| Crystal | Space group | Functional | Result |
|---|---|---|---|
| SrCaPdAu | Amm2 | r²SCAN | average atomic basin volume of strontium from Bader analysis 19.9 Å³; average atomic basin volume of calcium from Bader analysis 15.6 Å³; average atomic basin volume of palladium from Bader analysis 34.2 Å³; average atomic basin volume of gold from Bader analysis 35.5 Å³ |
| orthorhombic Br₆Rb₂V | Immm, No. 71 | r²SCAN+U+rVV10 | rigidity modulus 7.7 GPa; elastic modulus 20.1 GPa; Poisson's ratio 0.31; theoretical density 4.22 g/cm³; bulk modulus under hydrostatic loading 18.0 GPa; universal anisotropy factor AU 2.7 |
| orthorhombic CuHfS₅Sn₂ | Cmc2₁, No. 36 | r²SCAN | unsigned quadrupole coupling constant (QCC) of Hf 349 MHz; highest pure quadrupole resonance frequency of hafnium 74.7 MHz |
| monoclinic As₂Gd₃Te | C2/m, No. 12 | HSE06 | computed band-gap energy 0.00 eV |
| Ga2Sc4N3P3 | P3m1 | HSE06 | computed smallest valence-to-conduction band gap at the same k-point 0.967 eV; mh* (harmonic average over directions) 0.355 mₑ |
| cubic V₂W | Fd3̄m, No. 227 | r²SCAN | heat of formation -0.05 eV/atom |
| tetragonal AcHOsSi | P4/nmm, No. 129 | r²SCAN | computed Eg^SOC 0.00 eV |
| YSc2Zr3N6 | C2/m | r²SCAN | Re(ε) at 633 nm -4.2; imaginary part of the dielectric constant at a wavelength of 633 nm 1.0 |